Simulation summary

Formula, Space group, Method, Result
LiCeBe₂H₈, #147, r²SCAN shifted to the HSE06 gap, refractive index at 589 nm (across c) 1.88; refractive index at 589 nm (along c) 1.86
NaCeCuTe₃, #63, r²SCAN+rVV10 shifted to the HSE06 gap, refractive index at 589 nm (along a) 3.13; refractive index at 589 nm (along b) 3.10; refractive index at 589 nm (along c) 3.16
TlIn2F7, Cmmm, r²SCAN shifted to the HSE06 gap, refractive index at 589 nm (along a) 1.64; refractive index at 589 nm (along b) 1.65; refractive index at 589 nm (along c) 1.63
gadolinium pyrogermanate, #1, r²SCAN shifted to the HSE06 gap, refractive index at 589 nm (at 32° from c) 1.90; refractive index at 589 nm (at 25° from a) 1.90; refractive index at 589 nm (at 40° from b) 1.92
Sr2CaBr6, P42/mnm, r²SCAN+rVV10 shifted to the HSE06 gap, refractive index at 589 nm (across c) 1.73; refractive index at 589 nm (along c) 1.76
K₃ReH₈, #121, r²SCAN shifted to the HSE06 gap, refractive index at 589 nm (across c) 1.83; refractive index at 589 nm (along c) 1.79
CaCrO₃, #15, r²SCAN+U shifted to the HSE06 gap, refractive index at 589 nm (at 3° from c) 2.66; refractive index at 589 nm (along b) 2.85; refractive index at 589 nm (nearly perpendicular to the bc plane) 3.77
Ba₃Y₂MoO₉, #15, r²SCAN shifted to the HSE06 gap, refractive index at 589 nm (along b) 2.18; refractive index at 589 nm (at 26° from c) 2.18; refractive index at 589 nm (at 25° from a) 2.19
C₂H₅O₅P, #19, r²SCAN+rVV10 shifted to the HSE06 gap, refractive index at 589 nm (along a) 1.52; refractive index at 589 nm (along b) 1.66; refractive index at 589 nm (along c) 1.64
potassium hexafluorostannate(IV), #164, r²SCAN shifted to the HSE06 gap, refractive index at 589 nm (across c) 1.45; refractive index at 589 nm (along c) 1.43
C₅H₄CaN₂O₅, #14, r²SCAN+rVV10 shifted to the HSE06 gap, refractive index at 589 nm (at 12° from a) 1.57; refractive index at 589 nm (along b) 1.87; refractive index at 589 nm (at 32° from c) 2.00
K3PrBi2Se6, C2/m, r²SCAN+rVV10 shifted to the HSE06 gap, refractive index at 589 nm (perpendicular to the ab plane) 2.78; refractive index at 589 nm (along b) 3.16; refractive index at 589 nm (along a) 3.16
ferric vanadate, #2, r²SCAN+U+rVV10 shifted to the HSE06 gap, refractive index at 589 nm (at 47° from a) 2.29; refractive index at 589 nm (at 36° from b) 2.35; refractive index at 589 nm (at 36° from c) 2.43
Na₂BaOTe, #123, r²SCAN+rVV10 shifted to the HSE06 gap, refractive index at 589 nm (across c) 2.20; refractive index at 589 nm (along c) 2.15
C₁₆H₁₂Br₂CuN₂O₂, #2, r²SCAN+rVV10 shifted to the HSE06 gap, refractive index at 589 nm (at 44° from b) 1.60; refractive index at 589 nm (at 40° from a) 2.06; refractive index at 589 nm (at 30° from c) 2.27
RbLiNpTe3, Cmcm, r²SCAN+rVV10 shifted to the HSE06 gap, refractive index at 589 nm (along a) 3.08; refractive index at 589 nm (along b) 2.61; refractive index at 589 nm (along c) 2.92